Calculated properties

According to r2SCAN, orthorhombic V6W5Mn (Immm) (remark: metallic, and in good metals electrons carry most of the heat) has a bulk/shear modulus ratio of 2.45, a speed of sound (longitudinal) of 5.20 km/s, a transverse sound velocity of 2.67 km/s, a mean sound velocity v_m of 2.99 km/s, a Debye temperature (Θ_D) of 368 K and a minimum lattice contribution to the thermal conductivity of 1.0 W/m·K.
At the r2SCAN level, orthorhombic SrLaAu3 (Cmcm) (remark: metallic, and in good metals electrons carry most of the heat) shows a bulk/shear modulus ratio of 3.09, a speed of sound (longitudinal) of 2.94 km/s, a transverse sound velocity of 1.40 km/s, a mean sound velocity v_m of 1.57 km/s, a Debye temperature (Θ_D) of 156 K and a minimum lattice contribution to the thermal conductivity of 0.36 W/m·K.
At the r2SCAN level, monoclinic Mg5Ir (C2/m) (remark: metallic, and in good metals electrons carry most of the heat) shows a bulk/shear modulus ratio of 1.53, a speed of sound (longitudinal) of 4.63 km/s, a transverse sound velocity of 2.74 km/s, a mean sound velocity v_m of 3.03 km/s, a Debye temperature (Θ_D) of 336 K and a minimum lattice contribution to the thermal conductivity of 0.78 W/m·K.
At the r2SCAN level, hexagonal Y10RhAl3 (P63/mmc) (remark: metallic, and in good metals electrons carry most of the heat) shows a bulk/shear modulus ratio of 2.30, a speed of sound (longitudinal) of 4.32 km/s, a transverse sound velocity of 2.27 km/s, a mean sound velocity v_m of 2.54 km/s, a Debye temperature (Θ_D) of 250 K and a minimum lattice contribution to the thermal conductivity of 0.54 W/m·K.
According to r2SCAN, Sr2PdAg3 (Pmm2) (remark: metallic, and in good metals electrons carry most of the heat) has a bulk/shear modulus ratio of 2.71, a speed of sound (longitudinal) of 3.27 km/s, a transverse sound velocity of 1.63 km/s, a mean sound velocity v_m of 1.82 km/s, a Debye temperature (Θ_D) of 184 K and a minimum lattice contribution to the thermal conductivity of 0.42 W/m·K.
According to r2SCAN, tetragonal TiNi15Sn4 (P4/mmm) (remark: metallic, and in good metals electrons carry most of the heat) has a bulk/shear modulus ratio of 2.19, a speed of sound (longitudinal) of 5.71 km/s, a transverse sound velocity of 3.04 km/s, a mean sound velocity v_m of 3.40 km/s, a Debye temperature (Θ_D) of 438 K and a minimum lattice contribution to the thermal conductivity of 1.2 W/m·K.
At the r2SCAN level, tetragonal ScMnCoB2 (I-4m2) (remark: metallic, and in good metals electrons carry most of the heat) shows a bulk/shear modulus ratio of 1.80, a speed of sound (longitudinal) of 7.49 km/s, a transverse sound velocity of 4.23 km/s, a mean sound velocity v_m of 4.71 km/s, a Debye temperature (Θ_D) of 639 K and a minimum lattice contribution to the thermal conductivity of 1.8 W/m·K.
According to r2SCAN, rhombohedral Ga2AlSn (R-3m) (remark: metallic, and in good metals electrons carry most of the heat) has a bulk/shear modulus ratio of 2.45, a speed of sound (longitudinal) of 3.89 km/s, a transverse sound velocity of 2.00 km/s, a mean sound velocity v_m of 2.24 km/s, a Debye temperature (Θ_D) of 245 K and a minimum lattice contribution to the thermal conductivity of 0.59 W/m·K.
At the r2SCAN+rVV10 level, orthorhombic La3NSe3 (Pnma) shows a bulk/shear modulus ratio of 1.92, a speed of sound (longitudinal) of 3.79 km/s, a transverse sound velocity of 2.10 km/s, a mean sound velocity v_m of 2.34 km/s, a Debye temperature (Θ_D) of 234 K and a minimum lattice contribution to the thermal conductivity of 0.50 W/m·K.
According to r2SCAN+rVV10, triclinic C15H11NOS2 (P-1) has a bulk/shear modulus ratio of 2.44, a speed of sound (longitudinal) of 3.37 km/s, a transverse sound velocity of 1.73 km/s, a mean sound velocity v_m of 1.94 km/s, a Debye temperature (Θ_D) of 264 K and a minimum lattice contribution to the thermal conductivity of 0.79 W/m·K.
At the r2SCAN+rVV10 level, C6H12Br2N4NiO2 (P21/c) shows a bulk/shear modulus ratio of 2.61, a speed of sound (longitudinal) of 3.27 km/s, a transverse sound velocity of 1.65 km/s, a mean sound velocity v_m of 1.85 km/s, a Debye temperature (Θ_D) of 248 K and a minimum lattice contribution to the thermal conductivity of 0.74 W/m·K.
At the r2SCAN level, tetragonal BaPr2FeS5 (I4/mcm) shows a bulk/shear modulus ratio of 1.75, a speed of sound (longitudinal) of 4.82 km/s, a transverse sound velocity of 2.75 km/s, a mean sound velocity v_m of 3.05 km/s, a Debye temperature (Θ_D) of 316 K and a minimum lattice contribution to the thermal conductivity of 0.70 W/m·K.
According to r2SCAN+rVV10, hexagonal Rb3Bi (P63/mmc) has a bulk/shear modulus ratio of 1.97, a speed of sound (longitudinal) of 2.18 km/s, a transverse sound velocity of 1.20 km/s, a mean sound velocity v_m of 1.34 km/s, a Debye temperature (Θ_D) of 108 K and a minimum lattice contribution to the thermal conductivity of 0.19 W/m·K.
According to r2SCAN, monoclinic Mg2Ag4ZnGa2 (C2/m) (remark: metallic, and in good metals electrons carry most of the heat) has a bulk/shear modulus ratio of 3.19, a speed of sound (longitudinal) of 3.87 km/s, a transverse sound velocity of 1.82 km/s, a mean sound velocity v_m of 2.05 km/s, a Debye temperature (Θ_D) of 236 K and a minimum lattice contribution to the thermal conductivity of 0.63 W/m·K.
At the r2SCAN level, tetragonal RhPd2Cu (P4/mmm) (remark: metallic, and in good metals electrons carry most of the heat) shows a bulk/shear modulus ratio of 2.43, a speed of sound (longitudinal) of 5.15 km/s, a transverse sound velocity of 2.65 km/s, a mean sound velocity v_m of 2.97 km/s, a Debye temperature (Θ_D) of 368 K and a minimum lattice contribution to the thermal conductivity of 1.0 W/m·K.
According to r2SCAN, orthorhombic Sr3CaO4 (Cmmm) has a bulk/shear modulus ratio of 1.55, a speed of sound (longitudinal) of 6.26 km/s, a transverse sound velocity of 3.68 km/s, a mean sound velocity v_m of 4.08 km/s, a Debye temperature (Θ_D) of 479 K and a minimum lattice contribution to the thermal conductivity of 1.2 W/m·K.
At the r2SCAN level, orthorhombic SnO(SeO3) (Ima2) shows a bulk/shear modulus ratio of 1.90, a speed of sound (longitudinal) of 4.58 km/s, a transverse sound velocity of 2.55 km/s, a mean sound velocity v_m of 2.84 km/s, a Debye temperature (Θ_D) of 346 K and a minimum lattice contribution to the thermal conductivity of 0.90 W/m·K.
At the r2SCAN+U level, rhombohedral Co2FeSnO6 (R3) shows a bulk/shear modulus ratio of 2.22, a speed of sound (longitudinal) of 7.14 km/s, a transverse sound velocity of 3.79 km/s, a mean sound velocity v_m of 4.23 km/s, a Debye temperature (Θ_D) of 579 K and a minimum lattice contribution to the thermal conductivity of 1.7 W/m·K.
At the r2SCAN level, tetragonal molybdenum nickel boride (remark: metallic, and in good metals electrons carry most of the heat) shows a bulk/shear modulus ratio of 1.92, a speed of sound (longitudinal) of 7.76 km/s, a transverse sound velocity of 4.31 km/s, a mean sound velocity v_m of 4.80 km/s, a Debye temperature (Θ_D) of 657 K and a minimum lattice contribution to the thermal conductivity of 1.9 W/m·K.
At the r2SCAN level, cubic AgGaCr4S8 (F-43m) shows a bulk/shear modulus ratio of 2.42, a speed of sound (longitudinal) of 5.83 km/s, a transverse sound velocity of 3.01 km/s, a mean sound velocity v_m of 3.37 km/s, a Debye temperature (Θ_D) of 380 K and a minimum lattice contribution to the thermal conductivity of 0.95 W/m·K.
According to r2SCAN+U, monoclinic YMnTeO6 (C2/c) has a bulk/shear modulus ratio of 2.15, a speed of sound (longitudinal) of 6.70 km/s, a transverse sound velocity of 3.59 km/s, a mean sound velocity v_m of 4.01 km/s, a Debye temperature (Θ_D) of 515 K and a minimum lattice contribution to the thermal conductivity of 1.4 W/m·K.
At the r2SCAN level, rhombohedral cesium hexafluoroaurate (R-3) shows a bulk/shear modulus ratio of 2.46, a speed of sound (longitudinal) of 2.12 km/s, a transverse sound velocity of 1.09 km/s, a mean sound velocity v_m of 1.22 km/s, a Debye temperature (Θ_D) of 139 K and a minimum lattice contribution to the thermal conductivity of 0.35 W/m·K.
According to r2SCAN, hexagonal Hf3NiPdAuAl3 (P-6) (remark: metallic, and in good metals electrons carry most of the heat) has a bulk/shear modulus ratio of 2.52, a speed of sound (longitudinal) of 4.72 km/s, a transverse sound velocity of 2.40 km/s, a mean sound velocity v_m of 2.69 km/s, a Debye temperature (Θ_D) of 311 K and a minimum lattice contribution to the thermal conductivity of 0.80 W/m·K.
At the r2SCAN level, rhombohedral SrGe7P12 (R-3) shows a bulk/shear modulus ratio of 1.40, a speed of sound (longitudinal) of 5.08 km/s, a transverse sound velocity of 3.08 km/s, a mean sound velocity v_m of 3.40 km/s, a Debye temperature (Θ_D) of 364 K and a minimum lattice contribution to the thermal conductivity of 0.81 W/m·K.
According to r2SCAN, Mo2Ga4Al3 (C2/m) (remark: metallic, and in good metals electrons carry most of the heat) has a bulk/shear modulus ratio of 2.18, a speed of sound (longitudinal) of 5.80 km/s, a transverse sound velocity of 3.10 km/s, a mean sound velocity v_m of 3.46 km/s, a Debye temperature (Θ_D) of 418 K and a minimum lattice contribution to the thermal conductivity of 1.1 W/m·K.
At the r2SCAN level, monoclinic Sc2Zr (C2/m) (remark: metallic, and in good metals electrons carry most of the heat) shows a bulk/shear modulus ratio of 1.63, a speed of sound (longitudinal) of 5.46 km/s, a transverse sound velocity of 3.17 km/s, a mean sound velocity v_m of 3.52 km/s, a Debye temperature (Θ_D) of 362 K and a minimum lattice contribution to the thermal conductivity of 0.78 W/m·K.
According to r2SCAN+rVV10, monoclinic La2AsN (P2/c) has a bulk/shear modulus ratio of 1.79, a speed of sound (longitudinal) of 3.95 km/s, a transverse sound velocity of 2.23 km/s, a mean sound velocity v_m of 2.49 km/s, a Debye temperature (Θ_D) of 252 K and a minimum lattice contribution to the thermal conductivity of 0.54 W/m·K.
At the r2SCAN+rVV10 level, monoclinic CrTaS4 (P2/m) shows a bulk/shear modulus ratio of 1.68, a speed of sound (longitudinal) of 3.66 km/s, a transverse sound velocity of 2.11 km/s, a mean sound velocity v_m of 2.34 km/s, a Debye temperature (Θ_D) of 258 K and a minimum lattice contribution to the thermal conductivity of 0.60 W/m·K.
At the r2SCAN level, La2PdPtO6 (C2/m) shows a bulk/shear modulus ratio of 3.96, a speed of sound (longitudinal) of 5.01 km/s, a transverse sound velocity of 2.18 km/s, a mean sound velocity v_m of 2.46 km/s, a Debye temperature (Θ_D) of 307 K and a minimum lattice contribution to the thermal conductivity of 0.92 W/m·K.
According to r2SCAN, orthorhombic thorium sesquisulfide (Pnma) has a bulk/shear modulus ratio of 2.06, a speed of sound (longitudinal) of 4.53 km/s, a transverse sound velocity of 2.46 km/s, a mean sound velocity v_m of 2.74 km/s, a Debye temperature (Θ_D) of 285 K and a minimum lattice contribution to the thermal conductivity of 0.64 W/m·K.
At the r2SCAN level, tetragonal CrMn2Pt9 (P4/mmm) (remark: metallic, and in good metals electrons carry most of the heat) shows a bulk/shear modulus ratio of 2.53, a speed of sound (longitudinal) of 4.46 km/s, a transverse sound velocity of 2.27 km/s, a mean sound velocity v_m of 2.54 km/s, a Debye temperature (Θ_D) of 307 K and a minimum lattice contribution to the thermal conductivity of 0.83 W/m·K.
According to r2SCAN, tetragonal Sr2MgZn3Ge4 (P-4m2) (remark: metallic, and in good metals electrons carry most of the heat) has a bulk/shear modulus ratio of 1.56, a speed of sound (longitudinal) of 4.57 km/s, a transverse sound velocity of 2.69 km/s, a mean sound velocity v_m of 2.98 km/s, a Debye temperature (Θ_D) of 322 K and a minimum lattice contribution to the thermal conductivity of 0.73 W/m·K.